Ti3SiC2(0001) contact to 4H-SiC(0001) with interstitial H at the interface, impurity sheet density 3.05×10¹⁴ cm⁻² by r²SCAN (remark: a nearly equal site gives another shift; an idealized interface; this method failed its lab check on Si and Ge) → shift of the electron barrier (doped less clean) -0.25 eV